Computed values

Crystal  Symmetry  Case  Theory  Result
ZrCuSiAs-type LaZnAsO  P4/nmm  -  r²SCAN  mean vibrational wavenumber of the La sublattice 131 cm^-1; mean vibrational wavenumber of the Zn sublattice 129 cm^-1; mean vibrational wavenumber of the As sublattice 150 cm^-1; mean vibrational wavenumber of the O sublattice 365 cm^-1
GeOZr3  #63  -  r²SCAN  (ρλ)_max (worst transport axis) 49.3 ×10⁻¹⁶ Ω m²
Bi2CdCe  #139  -  r2SCAN+rVV10  total magnetic moment per atom 0.3 Bohr magnetons per atom
NaCl-type AsDy  -  -  HSE06  intrinsic thermopower at room temperature -6 μV/K; intrinsic thermopower at 600 K -10 μV/K; intrinsic thermopower at 900 K -13 μV/K
CuK2O6Se2  #12  -  r²SCAN  mean atomic volume 15 A^3/atom
B2 LuIr  Pm-3m  -  BEEF-vdW  spin magnetic moment of Ir 0.00 μ_B
MgO5Zr2  #63  T/K = 600  r²SCAN  lattice thermal conductivity κL in the a direction 5.0 W/mK; b-axis lattice thermal conductivity 4.0 W/mK; κph ∥ c 4.8 W/mK
Si(111) covered by MnTe(10-10), lattice match 3  -  -  r2SCAN+rVV10  shortest distance across the interface 2.52 angstrom
MgZrPd2  Fm-3m  -  PET-MAD-S 1.6 (machine-learned potential)  mean atomic volume 17 A^3/atom
Cd3HgLi4S6  #101  -  r2SCAN+rVV10  mean atomic volume 21 A^3/atom
CdTe(110) covered by LaH2(110)  -  -  r2SCAN+rVV10  shortest distance across the interface 2.16 angstrom; interfacial dipole shift -2.67 eV
C3SbTi4  #12  -  GFN1-xTB (tight binding)  mean atomic volume 11 A^3/atom